- VFeCo [I4mm]: r2SCAN bare plasma frequency ω$_{pl}$ 4.69 eV, root mean square (RMS) electron velocity on the Fermi surface 3.62 ×10⁵ m/s, ρ·λ 8.66 ×10⁻¹⁶ Ω m², ω$_{p}$,min 3.95 eV, maximum Drude plasma frequency 5.02 eV, resistivity–mean free path product along the best axis 7.81 ×10⁻¹⁶ Ω m²
- CaNi$_{2}$Si [Pmmn]: r2SCAN bare plasma frequency ω$_{pl}$ 4.31 eV, root mean square (RMS) electron velocity on the Fermi surface 6.02 ×10⁵ m/s, ρ·λ 16.6 ×10⁻¹⁶ Ω m², ω$_{p}$,min 1.28 eV, maximum Drude plasma frequency 5.32 eV, resistivity–mean free path product along the best axis 10.5 ×10⁻¹⁶ Ω m²
- ThNi$_{2}$Zn [R$\bar{3}$m]: r2SCAN bare plasma frequency ω$_{pl}$ 4.49 eV, root mean square (RMS) electron velocity on the Fermi surface 5.27 ×10⁵ m/s, ρ·λ 14.0 ×10⁻¹⁶ Ω m², ω$_{p}$,min 3.65 eV, maximum Drude plasma frequency 4.86 eV, resistivity–mean free path product along the best axis 12.0 ×10⁻¹⁶ Ω m²
- CaIn5 [Immm]: r2SCAN bare plasma frequency ω$_{pl}$ 6.37 eV, root mean square (RMS) electron velocity on the Fermi surface 9.87 ×10⁵ m/s, ρ·λ 12.4 ×10⁻¹⁶ Ω m², ω$_{p}$,min 6.08 eV, maximum Drude plasma frequency 6.60 eV, resistivity–mean free path product along the best axis 12.0 ×10⁻¹⁶ Ω m²
- Sc$_{8}$AgGa$_{2}$ [C2/m]: r2SCAN bare plasma frequency ω$_{pl}$ 1.26 eV, root mean square (RMS) electron velocity on the Fermi surface 1.51 ×10⁵ m/s, ρ·λ 50.2 ×10⁻¹⁶ Ω m², ω$_{p}$,min 1.12 eV, maximum Drude plasma frequency 1.48 eV, resistivity–mean free path product along the best axis 37.4 ×10⁻¹⁶ Ω m²
- Ti$_{2}$MnCu [P4/mmm]: r2SCAN bare plasma frequency ω$_{pl}$ 4.36 eV, root mean square (RMS) electron velocity on the Fermi surface 3.31 ×10⁵ m/s, ρ·λ 9.11 ×10⁻¹⁶ Ω m², ω$_{p}$,min 4.14 eV, maximum Drude plasma frequency 4.77 eV, resistivity–mean free path product along the best axis 7.86 ×10⁻¹⁶ Ω m²
- La$_{2}$PdPt$_{4}$Si$_{3}$ [P$\bar{4}$m2]: r2SCAN bare plasma frequency ω$_{pl}$ 4.20 eV, root mean square (RMS) electron velocity on the Fermi surface 4.68 ×10⁵ m/s, ρ·λ 14.3 ×10⁻¹⁶ Ω m², ω$_{p}$,min 2.55 eV, maximum Drude plasma frequency 4.82 eV, resistivity–mean free path product along the best axis 11.0 ×10⁻¹⁶ Ω m²
- La$_{3}$Pd$_{4}$Ga$_{4}$ [Immm]: r2SCAN bare plasma frequency ω$_{pl}$ 3.51 eV, root mean square (RMS) electron velocity on the Fermi surface 4.42 ×10⁵ m/s, ρ·λ 18.8 ×10⁻¹⁶ Ω m², ω$_{p}$,min 3.19 eV, maximum Drude plasma frequency 3.91 eV, resistivity–mean free path product along the best axis 15.3 ×10⁻¹⁶ Ω m²
- Sr$_{2}$NiIrZn$_{6}$ [R$\bar{3}$m]: r2SCAN bare plasma frequency ω$_{pl}$ 2.76 eV, root mean square (RMS) electron velocity on the Fermi surface 3.87 ×10⁵ m/s, ρ·λ 27.3 ×10⁻¹⁶ Ω m², ω$_{p}$,min 2.70 eV, maximum Drude plasma frequency 2.88 eV, resistivity–mean free path product along the best axis 25.5 ×10⁻¹⁶ Ω m²
- In$_{4}$Ga$_{5}$Sn [P4/nmm]: r2SCAN bare plasma frequency ω$_{pl}$ 5.66 eV, root mean square (RMS) electron velocity on the Fermi surface 8.29 ×10⁵ m/s, ρ·λ 13.9 ×10⁻¹⁶ Ω m², ω$_{p}$,min 5.58 eV, maximum Drude plasma frequency 5.82 eV, resistivity–mean free path product along the best axis 13.3 ×10⁻¹⁶ Ω m²
- Sr$_{3}$Ag$_{4}$Sn$_{4}$ [Immm]: r2SCAN bare plasma frequency ω$_{pl}$ 4.34 eV, root mean square (RMS) electron velocity on the Fermi surface 6.49 ×10⁵ m/s, ρ·λ 18.9 ×10⁻¹⁶ Ω m², ω$_{p}$,min 2.48 eV, maximum Drude plasma frequency 5.12 eV, resistivity–mean free path product along the best axis 14.4 ×10⁻¹⁶ Ω m²
- LaCu$_{2}$Sb$_{2}$O$_{4}$S$_{2}$ [I4/mmm]: r2SCAN+rVV10 bare plasma frequency ω$_{pl}$ 1.79 eV, root mean square (RMS) electron velocity on the Fermi surface 2.84 ×10⁵ m/s, ρ·λ 46.5 ×10⁻¹⁶ Ω m², ω$_{p}$,min 0.48 eV, maximum Drude plasma frequency 2.17 eV, resistivity–mean free path product along the best axis 32.3 ×10⁻¹⁶ Ω m²